Q: What does GGA-PBEsol give for a (01-13) slab of Ba6AgS5 (barium silver sulfide) (space group P-3m1)?
A: The WF is 2.32 eV.

Task: estimate the r²SCAN result for the (150) surface of TiMoB (space group Cmcm).
Answer: WF 4.63 eV

Q: What does r²SCAN give for a (110) thin film of Pd8In intermetallic (approx. thickness: 12 Å, orientation: {100} (parent cubic basis), substitution: Ni for outermost Pd) (remark: doubtful)?
A: The WF is 4.48 eV.

Q: What does r²SCAN give for a (101) film of Mg4GaSn (about 11 Å thick ({111} on the underlying cubic axes), with Cd for the outermost Mg)?
A: The WF is 4.36 eV.

Q: What does r²SCAN give for a (101) slab of Mn13Si3 (manganese silicide) (space group P4mm) (Mn7Si-terminated, with Mn6Si2 beneath)?
A: The WF is 4.60 eV.

Q: What does r²SCAN give for a (111) film of Hf2Co6B (about 9 Å thick (on the ordered crystal's own axes)) (remark: doubtful)?
A: The WF is 4.76 eV.

Task: estimate the r²SCAN result for a (101) slab of Ta3B2 (tantalum boride) (space group P4/mbm) (slab thickness = 8.7 Å).
Answer: WF 3.92 eV

Task: estimate the r²SCAN result for a (121) slab of Nb2NiSi2 (niobium nickel silicide) (space group Immm) (without spin polarization).
Answer: WF 4.44 eV